First-principles data

At the r²SCAN level, rhombohedral UCaO₄ (at a temperature of 600 K) shows a frequency at 50% cumulative lattice thermal conductivity of 93 cm⁻¹ and a frequency at 90% cumulative lattice thermal conductivity of 399 cm⁻¹.
According to r²SCAN+U, SrFe₃P₃O₁₂ [Imma, no. 74] (at a temperature of 600 K) has a frequency at 50% cumulative lattice thermal conductivity of 59 cm⁻¹ and a frequency at 90% cumulative lattice thermal conductivity of 275 cm⁻¹.
According to r²SCAN+U, Y3FeO6 [Cmc21] (at 600 K) has a frequency at 50% cumulative lattice thermal conductivity of 68 cm⁻¹ and a frequency at 90% cumulative lattice thermal conductivity of 192 cm⁻¹.
At the r²SCAN level, NaYS₂O₈ [P2₁/m, no. 11] (at a temperature of 300 K) shows a frequency at 50% cumulative lattice thermal conductivity of 62 cm⁻¹ and a frequency at 90% cumulative lattice thermal conductivity of 176 cm⁻¹.
According to r²SCAN+rVV10, CrMo2Se2S4 [R3m] (at 300 K) has a frequency at 50% cumulative lattice thermal conductivity of 91 cm⁻¹ and a frequency at 90% cumulative lattice thermal conductivity of 167 cm⁻¹.
At the r²SCAN level, beta-TaON [P2₁/c, no. 14] (at a temperature of 600 K) shows a frequency at 50% cumulative lattice thermal conductivity of 92 cm⁻¹ and a frequency at 90% cumulative lattice thermal conductivity of 311 cm⁻¹.
At the r²SCAN level, CsPrS₂O₈ [Pnna, no. 52] (at a temperature of 300 K) shows a frequency at 50% cumulative lattice thermal conductivity of 41 cm⁻¹ and a frequency at 90% cumulative lattice thermal conductivity of 151 cm⁻¹.
According to r²SCAN, Sr₃Cu₂Zn₂As₄ (strontium copper zinc arsenide) [P3̄m1, no. 164] (at a temperature of 300 K) has a frequency at 50% cumulative lattice thermal conductivity of 54 cm⁻¹ and a frequency at 90% cumulative lattice thermal conductivity of 122 cm⁻¹.
According to r²SCAN+rVV10, monoclinic GaTe (at a temperature of 600 K) has a frequency at 50% cumulative lattice thermal conductivity of 33 cm⁻¹ and a frequency at 90% cumulative lattice thermal conductivity of 74 cm⁻¹.
According to r²SCAN+rVV10, BaP (barium phosphide) [Pbca, no. 61] (at a temperature of 600 K) has a frequency at 50% cumulative lattice thermal conductivity of 37 cm⁻¹ and a frequency at 90% cumulative lattice thermal conductivity of 75 cm⁻¹.
At the r²SCAN level, zinc-blende GaN [F4̄3m, no. 216] (at a temperature of 600 K) shows a frequency at 50% cumulative lattice thermal conductivity of 161 cm⁻¹ and a frequency at 90% cumulative lattice thermal conductivity of 230 cm⁻¹.
According to r²SCAN+rVV10, CaGa₂Te₄ (calcium gallium telluride) [Cccm, no. 66] (at a temperature of 600 K) has a frequency at 50% cumulative lattice thermal conductivity of 31 cm⁻¹ and a frequency at 90% cumulative lattice thermal conductivity of 89 cm⁻¹.
At the r²SCAN+U level, ZnCrRhO₄ (zinc chromium rhodium oxide) [Imma, no. 74] (at a temperature of 600 K) shows a frequency at 50% cumulative lattice thermal conductivity of 74 cm⁻¹ and a frequency at 90% cumulative lattice thermal conductivity of 211 cm⁻¹.
According to r²SCAN+rVV10, BaDy₂S₄ (barium dysprosium sulfide) [Pnma, no. 62] (at a temperature of 600 K) has a frequency at 50% cumulative lattice thermal conductivity of 42 cm⁻¹ and a frequency at 90% cumulative lattice thermal conductivity of 104 cm⁻¹.
At the r²SCAN level, AlCuSeS [Cc, no. 9] (at a temperature of 600 K) shows a frequency at 50% cumulative lattice thermal conductivity of 35 cm⁻¹ and a frequency at 90% cumulative lattice thermal conductivity of 65 cm⁻¹.
According to r²SCAN, Zn₂TiF₈ (zinc titanium fluoride) [C2/m, no. 12] (at a temperature of 300 K) has a frequency at 50% cumulative lattice thermal conductivity of 56 cm⁻¹ and a frequency at 90% cumulative lattice thermal conductivity of 242 cm⁻¹.